DFT results

| Formula | Space group | Functional | Result |
|---|---|---|---|
| Rb2Pu2TiS6 | C2/m | r²SCAN+rVV10 | saturation magnetic polarisation Js 0.38 T |
| Y5Cu2Ag | I4/mcm | r2SCAN meta-GGA | saturation magnetic polarisation Js 0.046 T; spin polarization at the Fermi level 3 % |
| VFe6Rh | P4/mmm | r2SCAN meta-GGA | saturation magnetic polarisation Js 1.75 T; spin polarization at the Fermi level -2 % |
| NiCr5S8 | P-1 | r2SCAN meta-GGA | saturation magnetic polarisation Js 0.70 T; spin polarization at the Fermi level 100 % |
| Ba2CuMgSb2F14 | P-1 | r²SCAN+U | saturation magnetic polarisation Js 0.038 T |
| HfRuPtCu | Pmmm | r2SCAN meta-GGA | saturation magnetic polarisation Js 0.077 T; spin polarization at the Fermi level -49 % |
| Ba2CoIr | R3m | r²SCAN+rVV10 | saturation magnetic polarisation Js 0.21 T; spin polarization at the Fermi level 27 % |
| Mo6Fe11C5 | C2/m | r2SCAN meta-GGA | saturation magnetic polarisation Js 1.34 T; spin polarization at the Fermi level -12 % |
| LaMnCuSi2 | I-4m2 | r2SCAN meta-GGA | saturation magnetic polarisation Js 0.51 T; spin polarization at the Fermi level -32 % |
| CoPdPt2 | P4/mmm | r2SCAN meta-GGA | saturation magnetic polarisation Js 0.63 T; spin polarization at the Fermi level -51 % |
| KHgMnBr6 | P-31c | r²SCAN+U+rVV10 | saturation magnetic polarisation Js 0.16 T; spin polarization at the Fermi level 100 % |
| Sr4Ce3PaN8 | R-3m | r2SCAN meta-GGA | saturation magnetic polarisation Js 0.042 T; spin polarization at the Fermi level 97 % |